First-principles data

YIr [P6₃/mmc]
functional: DFT (r2SCAN)
unit cell volume: 91.22 Å³
number of atoms in the cell: 4

vaterite calcium carbonate (Ama2 model)
functional: DFT-PBE
unit cell volume (Z = 4): 256.9 Å³

Ti₃Ni₂Ga [P4/mmm]
functional: DFT (r2SCAN)
unit cell volume (Z = 1): 84.66 Å³
volume per atom: 14.11 Å³

HgIn₄Sb₄S [R3m]
functional: r²SCAN+D3(BJ)+SOC
unit cell volume (hexagonal axes, 30 atoms): 988.5 Å³

Hf₂TaNbC₄ [C2/m]
functional: MACE-MPA-0 (machine-learned potential)
unit cell volume: 378.5 Å³
number of formula units Z: 4
volume per atom: 11.83 Å³

SrCa₇Ti₈O₂₄ [I4̄m2]
functional: hybrid DFT (HSE06)
unit cell volume (80 atoms): 896.0 Å³
volume per atom: 11.20 Å³

AlB5P6 [P-62m]
functional: PBE+D3(BJ)
unit cell volume (Z = 1): 195.3 Å³

GaAl₁₂ [R3̄m]
functional: DFT (r2SCAN)
unit cell volume (hexagonal axes, 39 atoms): 624.4 Å³

NiAs-type nickel bismuthide
functional: DFT-PBEsol
unit cell volume (4 atoms): 75.25 Å³

ScTiAs [P4/nmm]
functional: DFT-PBEsol
unit cell volume: 103.9 Å³
number of formula units Z: 2

Cu2Hg3S2Cl6 [P-1]
functional: r²SCAN+rVV10
unit cell volume: 329.4 Å³
number of atoms in the cell: 13
volume per atom: 25.34 Å³

RbSmGeS₄ [P2₁/m]
functional: r²SCAN+rVV10
unit cell volume: 366.2 Å³
number of formula units Z: 2
volume per atom: 26.16 Å³

KNb₂MoF₆ [R3̄m]
functional: r²SCAN+U
unit cell volume (hexagonal axes): 1914 Å³
number of atoms in the cell: 120

PdNiSeTe [P3m1]
functional: DFT-PBE
unit cell volume: 75.13 Å³
number of formula units Z: 1

BaTbPt₄ [F4̄3m]
functional: DFT (r2SCAN)
unit cell volume: 476.6 Å³
number of atoms in the cell: 24

Ga₃AlNSb₂As [Pm]
functional: SOGGA11
unit cell volume (8 atoms): 173.9 Å³

palladium phosphide sulfide (PdPS) [C2/c]
functional: r²SCAN+rVV10
unit cell volume: 435.4 Å³
number of formula units Z: 8

hexagonal yttrium manganite [P6₃cm]
functional: B3LYP
unit cell volume: 379.2 Å³
number of atoms in the cell: 30
volume per atom: 12.64 Å³

SrAg₂ [Fd3̄m]
functional: DFT-PBE
unit cell volume (Z = 8): 600.2 Å³
volume per atom: 25.01 Å³

EuTiO₃Cl [C2/m]
functional: DFT (r2SCAN)
unit cell volume: 369.6 Å³
number of formula units Z: 4
volume per atom: 15.40 Å³

Ag2ZnAsSe3S [P1]
functional: DFT-PBEsol
unit cell volume: 192.3 Å³
number of atoms in the cell: 8

Pb₂CuS₃ [Immm]
functional: DFT-PBEsol
unit cell volume: 266.4 Å³
number of atoms in the cell: 12
volume per atom: 22.20 Å³

Cs₂CoO₃ [Cmcm]
functional: r²SCAN+U
unit cell volume: 537.4 Å³
number of atoms in the cell: 24

SnGe₂SeS₂ [Cm]
functional: DFT (r2SCAN)
remark: doubtful: it relaxed to a cell whose proportions differ from the given one's by over 8%
unit cell volume (Z = 2): 285.3 Å³